| crystal | space group | theory | lattice vibrational entropy at 50 K [J/(mol K)] | lattice vibrational entropy at 100 K [J/(mol K)] | lattice vibrational entropy at 200 K [J/(mol K)] | lattice vibrational entropy at 298 K [J/(mol K)] | lattice vibrational entropy at 600 K [J/(mol K)] | lattice vibrational entropy at 1000 K [J/(mol K)] | experiment |
|---|---|---|---|---|---|---|---|---|---|
| LaMg2P3Zn | P63/mmc | DFT-r2SCAN | 18.2 | 60.9 | 142.8 | 203.7 | 319.2 | 406.7 | - |
| CoGaMgO4 | P4122 | r2SCAN+U | 2.1 | 14.0 | 53.2 | 94.5 | 193.9 | 277.9 | - |
| Ag2InGaSe4 | I-4 | r2SCAN+rVV10 | 72.0 | 152.0 | 266.4 | 341.6 | 477.6 | 579.2 | - |
| double perovskite MnO6Sr2U | - | r2SCAN+U | 20 | 71 | 171 | 249 | 407 | 531 | - |
| B4TbW | Pbam | DFT-r2SCAN | 4.2 | 20.4 | 56.4 | 90.0 | 172.2 | 243.0 | - |
| olivine-type Mg2S4Si | Pnma | DFT-r2SCAN | 9.1 | 40.6 | 111.3 | 167.3 | 279.3 | 366.1 | - |
| calcium metaborate(II) (CaB2O4) | - | DFT-r2SCAN | 3.5 | 16.8 | 51.8 | 85.4 | 170.1 | 248.5 | CaB2O4 (orthorhombic): standard entropy = 105 J/(mol K) (298 K) |
| B2 YMg | Pm-3m | DFT-r2SCAN | 8.6 | 26.2 | 54.0 | 72.4 | 106.4 | 131.8 | - |
| Co3Sc2Si | P63/mmc | DFT-r2SCAN | 7.2 | 39.0 | 109.2 | 161.4 | 261.0 | 336.0 | - |
| AsCrFeO3Sr2 | P4/nmm | DFT-r2SCAN | 13.6 | 56.0 | 139.2 | 203.2 | 331.2 | 430.4 | - |
| Ag3F6Zn | P21/c | DFT-r2SCAN | 50 | 127 | 251 | 338 | 504 | 630 | - |
| LiScSe2 | R-3m | DFT-r2SCAN | 10.8 | 41.2 | 94.4 | 130.8 | 198.4 | 248.8 | - |
| AsGePZn | R3m | DFT-r2SCAN | 13.6 | 40.8 | 88.4 | 123.2 | 189.2 | 239.2 | - |
| Rh2SnV | I4/mmm | DFT-r2SCAN | 11.6 | 43.6 | 98.0 | 134.4 | 202.4 | 252.8 | - |
| Co(IO3)2 | P21 | DFT-r2SCAN | 20.7 | 64.8 | 145.8 | 210.6 | 346.5 | 455.4 | - |
| AsCoO6Rh | P-31c | r2SCAN+U | 5.4 | 26.1 | 84.6 | 141.3 | 271.8 | 379.8 | - |